Calculated properties

According to r2SCAN meta-GGA, Au3Cu4Pd [Pmma, #51] has a L* (CIELAB colour) of 84, a CIELAB red-green coordinate a* of 0.00, a yellowness (b*) of 7 and a chroma C* of 7.